Calculations on trigonal cesium strontium indium iodide CsSrInI6 (space group P312) with r2SCAN+D3(BJ) yield a cell volume of 459.1 Å³ and a number of atoms in the cell of 9. With HSE06, we obtain for orthorhombic platinum copper boride Pt2CuB (space group Imma) a volume of the unit cell (Z = 4) of 204.2 Å³. With PBEsol, we obtain for SiO2 (space group Ima2) a conventional cell volume of 437.1 Å³, a number of formula units Z of 8 and a volume per atom of 18.21 Å³. With PBE, we obtain for orthorhombic Sr-Bi compound Sr2Bi3 (space group Pnna) a unit-cell volume of 724.2 Å³ and a number of atoms in the cell of 20. Calculations on cubic Pd-Cu compound Pd7Cu (space group Fm-3m) with r²SCAN yield a unit cell volume of 465.3 Å³ and a number of formula units Z of 4. With r²SCAN, we obtain for monoclinic Sr-Pt-Zn compound Sr3Pt4Zn7 (space group C2/m) a volume of the conventional unit cell (28 atoms) of 547.7 Å³. Calculations on tetragonal barium platinum iridium germanide BaPtIrGe2 (space group I-4m2) with r²SCAN yield a volume of the unit cell (10 atoms) of 220.0 Å³. With PBEsol, we obtain for monoclinic K2BiSbS2Se2 (space group Cm) a volume of the unit cell of 883.8 Å³ and a number of formula units Z of 4. Calculations on rhombohedral LuScB2O6 (space group R-3) with CAM-B3LYP yield a volume of the conventional unit cell (hexagonal axes, 30 atoms) of 320.7 Å³. With MACE-MPA-0 (machine-learned potential), we obtain for eta-Cu2In (space group P63/mmc) a unit cell volume of 93.29 Å³ and a number of atoms in the cell of 6. Calculations on Mg6SiO8 (space group Fm-3m) with r2SCANh yield a conventional cell volume (60 atoms) of 568.2 Å³. Calculations on szomolnokite (FeSO4·H2O) with revTPSS yield a cell volume (Z = 4) of 377.6 Å³. Calculations on orthorhombic Sc-Ni-Al compound ScNiAl2 (space group Cmcm) with r²SCAN yield a unit cell volume (Z = 4) of 252.2 Å³. With AM05, we obtain for tetragonal lanthanum ruthenium germanide LaRuGe (space group P4/nmm) a unit cell volume (6 atoms) of 128.6 Å³. With r²SCAN, we obtain for Mg2AuIn2 (space group I4/mmm) a cell volume of 215.7 Å³ and a number of formula units Z of 2. With optB86b-vdW, we obtain for cryolite-type K3YF6 (space group P21/c) a cell volume V (20 atoms) of 370.8 Å³ and a volume per atom of 18.54 Å³. With PBEsol, we obtain for triclinic La4BiAs2Te (space group P-1) a volume of the unit cell of 498.6 Å³, a number of atoms in the cell of 16 and a volume per atom of 31.16 Å³. With r²SCAN, we obtain for trigonal lithium calcium titanium fluoride LiCaTiF6 (space group P-31c) a unit cell volume of 226.8 Å³ and a number of atoms in the cell of 18. With PBE, we obtain for zinc-blende GaN (space group F-43m) a unit cell volume of 94.15 Å³ and a number of formula units Z of 4. With PBE, we obtain for cubic Rb2TeI6 (space group Fm-3m) a conventional cell volume of 1699 Å³ and a number of atoms in the cell of 36. With PBEsol, we obtain for tetragonal lanthanum tantalum vanadium oxide La2TaVO8 (space group I-4m2) a cell volume of 374.8 Å³, a number of formula units Z of 2 and a volume per atom of 15.62 Å³. With PBE+U, we obtain for NiVAlO4 (space group Imma) a unit cell volume (28 atoms) of 291.8 Å³. Calculations on triclinic AlGa3P4S12Se4 (space group P1) with PET-MAD-S 1.6+D3(BJ) (machine-learned potential) yield a unit cell volume of 553.5 Å³ and a number of atoms in the cell of 24. Calculations on orthorhombic indium gallium nitride In2Ga3N5 (space group Imm2) with GFN1-xTB (tight binding) yield a unit cell volume of 288.8 Å³ and a number of formula units Z of 2.